Compound  Space group  Theory  Result  experiment
K2AgAuH6  I4/mmm  r2SCAN shifted to the HSE06 gap  refractive index at long wavelengths 2.37; electronic permittivity 5.60; refractive index at 589 nm 2.81; birefringence at long wavelengths 0.412; birefringence at 589 nm 0.821; onset of direct absorption at 1 per μm 2.31 eV  -
C7H3NO4Zn  Pna21, #33  r2SCAN+rVV10 shifted to the HSE06 gap  refractive index at long wavelengths 1.74; electronic permittivity 3.04; refractive index at 589 nm 1.78; birefringence at long wavelengths 0.202; birefringence at 589 nm 0.226; Abbe number 29  -
yttrium oxyborate  Cmc21, #36  r2SCAN shifted to the HSE06 gap  refractive index at long wavelengths 1.88; electronic permittivity 3.54; refractive index at 589 nm 1.91; birefringence at long wavelengths 0.028; birefringence at 589 nm 0.030; Abbe number 53  -
Sr2HgOsO6  R3, #146  r2SCAN shifted to the HSE06 gap  refractive index at long wavelengths 2.61; electronic permittivity 6.80; refractive index at 589 nm 1.64; birefringence at long wavelengths 0.791; birefringence at 589 nm 0.649; onset of direct absorption at 1 per μm 1.44 eV  -
Ba5TaN5  Pbcm, #57  r2SCAN shifted to the HSE06 gap  refractive index at long wavelengths 2.48; electronic permittivity 6.13; refractive index at 589 nm 2.72; birefringence at long wavelengths 0.017; birefringence at 589 nm 0.030; onset of direct absorption at 1 per μm 2.43 eV  -
K2B2S5  Pnma  r2SCAN+rVV10 shifted to the HSE06 gap  refractive index at long wavelengths 1.94; electronic permittivity 3.77; refractive index at 589 nm 2.01; birefringence at long wavelengths 0.421; birefringence at 589 nm 0.482; Abbe number 19  -
C15H10O2  P-1, #2  r2SCAN+rVV10 shifted to the HSE06 gap  refractive index at long wavelengths 1.98; electronic permittivity 3.94; refractive index at 589 nm 2.19; birefringence at long wavelengths 0.858; birefringence at 589 nm 1.262; onset of direct absorption at 1 per μm 2.77 eV  -
Ba5Sb2O2  P4/mmm  r2SCAN+rVV10 shifted to the HSE06 gap  refractive index at long wavelengths 2.73; electronic permittivity 7.43; refractive index at 589 nm 2.92; birefringence at long wavelengths 0.152; birefringence at 589 nm 0.100; onset of direct absorption at 1 per μm 1.10 eV  -
Ca2ZnMoO6  P21/c, #14  r2SCAN shifted to the HSE06 gap  refractive index at long wavelengths 2.24; electronic permittivity 5.00; refractive index at 589 nm 2.34; birefringence at long wavelengths 0.031; birefringence at 589 nm 0.038; Abbe number 16  -
Ba2MoO5  I4mm, #107  r2SCAN shifted to the HSE06 gap  refractive index at long wavelengths 1.94; electronic permittivity 3.77; refractive index at 589 nm 1.99; birefringence at long wavelengths 0.068; birefringence at 589 nm 0.083; Abbe number 29  -
Cs2SrV2O7  C2/c, #15  r2SCAN shifted to the HSE06 gap  refractive index at long wavelengths 1.81; electronic permittivity 3.28; refractive index at 589 nm 1.85; birefringence at long wavelengths 0.088; birefringence at 589 nm 0.094; Abbe number 31  -
K2MgI2Br2  C2/m, #12  r2SCAN+rVV10 shifted to the HSE06 gap  refractive index at long wavelengths 1.81; electronic permittivity 3.26; refractive index at 589 nm 1.85; birefringence at long wavelengths 0.037; birefringence at 589 nm 0.044; Abbe number 27  -
C20H12CuN2O4  C2/c  r2SCAN+rVV10 shifted to the HSE06 gap  refractive index at long wavelengths 1.77; electronic permittivity 3.15; refractive index at 589 nm 1.83; birefringence at long wavelengths 0.264; birefringence at 589 nm 0.293; Abbe number 18  -
PaIrS4  Cccm  r2SCAN shifted to the HSE06 gap  refractive index at long wavelengths 3.01; electronic permittivity 9.03; refractive index at 589 nm 3.70; birefringence at long wavelengths 0.199; birefringence at 589 nm 0.593; onset of direct absorption at 1 per μm 2.07 eV  -
GeAsSe  Pnna, #52  r2SCAN+rVV10 shifted to the HSE06 gap  refractive index at long wavelengths 2.98; electronic permittivity 8.89; refractive index at 589 nm 3.39; birefringence at long wavelengths 0.111; birefringence at 589 nm 0.114; onset of direct absorption at 1 per μm 2.43 eV  -
C7H8ClNO2  P21/c, #14  r2SCAN+rVV10 shifted to the HSE06 gap  refractive index at long wavelengths 1.76; electronic permittivity 3.08; refractive index at 589 nm 1.80; birefringence at long wavelengths 0.218; birefringence at 589 nm 0.244; Abbe number 24  -
C16H16ClNO4  Cc, #9  r2SCAN+rVV10 shifted to the HSE06 gap  refractive index at long wavelengths 1.75; electronic permittivity 3.06; refractive index at 589 nm 1.81; birefringence at long wavelengths 0.264; birefringence at 589 nm 0.319; Abbe number 16  -
PbLu2Se4  Pnma, #62  r2SCAN shifted to the HSE06 gap with spin–orbit coupling  refractive index at long wavelengths 2.91; electronic permittivity 8.46; refractive index at 589 nm 3.29; birefringence at long wavelengths 0.022; birefringence at 589 nm 0.027; onset of direct absorption at 1 per μm 2.45 eV  -
Ca4Ti4GeSi3O20  P1  r2SCAN shifted to the HSE06 gap  refractive index at long wavelengths 1.95; electronic permittivity 3.81; refractive index at 589 nm 2.00; birefringence at long wavelengths 0.154; birefringence at 589 nm 0.179; Abbe number 27  -
NaPbVO5  C2/c, #15  r2SCAN shifted to the HSE06 gap  refractive index at long wavelengths 2.06; electronic permittivity 4.22; refractive index at 589 nm 2.14; birefringence at long wavelengths 0.124; birefringence at 589 nm 0.145; Abbe number 16  -
γ-indium sesquiselenide  -  r2SCAN+rVV10 shifted to the HSE06 gap  refractive index at long wavelengths 2.62; electronic permittivity 6.86; refractive index at 589 nm 2.98; birefringence at long wavelengths 0.085; birefringence at 589 nm 0.191; onset of direct absorption at 1 per μm 2.11 eV  In2Se3 (phase not stated): electronic permittivity 9.53
LiRuF4  P21/c, #14  r2SCAN shifted to the HSE06 gap  refractive index at long wavelengths 1.80; electronic permittivity 3.24; refractive index at 589 nm 1.91; birefringence at long wavelengths 0.176; birefringence at 589 nm 0.311; Abbe number 5.6  -
YTaCo2Sb2  Pmn21, #31  r2SCAN shifted to the HSE06 gap  refractive index at long wavelengths 4.08; electronic permittivity 16.6; refractive index at 589 nm 5.61; birefringence at long wavelengths 0.076; birefringence at 589 nm 0.145; onset of direct absorption at 1 per μm 1.53 eV  -
Na3Np2TiS6  C2/m, #12  r2SCAN shifted to the HSE06 gap  refractive index at long wavelengths 2.89; electronic permittivity 8.33; birefringence at long wavelengths 1.262; birefringence at 589 nm 1.472; onset of direct absorption at 1 per μm 1.21 eV; calculated onset above band gap 0.29 eV  -